First-principles data

| compound | symmetry | theory | result |
|---|---|---|---|
| Sc4Ra3O9 | R-3m | DFT (r2SCAN) | energy of the self-trapped electron level below the conduction band edge 0.91 eV; self-trapping energy of the electron polaron 0.15 eV; depth of the small electron polaron state localised on scandium 0.91 eV |
| SrBa2SeO6 | Fm-3m | DFT (r2SCAN) | energy of the self-trapped electron level below the conduction band edge 2.35 eV; self-trapping energy of the electron polaron 0.89 eV; EST (electron localised on a metal or metalloid) 0.00 eV |
| anticotunnite Li2O | - | DFT (r2SCAN) | energy of the self-trapped electron level below the conduction band edge 3.01 eV; self-trapping energy of the electron polaron 0.82 eV |
| zincospiroffite (Zn2Te3O8) | - | DFT (r2SCAN) | energy of the self-trapped electron level below the conduction band edge 2.72 eV; self-trapping energy of the electron polaron 1.03 eV; EST (electron localised on a metal or metalloid) 1.03 eV |
| TiMgBi2O6 | R3 | DFT (r2SCAN) | energy of the self-trapped electron level below the conduction band edge 1.29 eV; self-trapping energy of the electron polaron 0.47 eV; EST (electron localised on a metal or metalloid) 0.47 eV |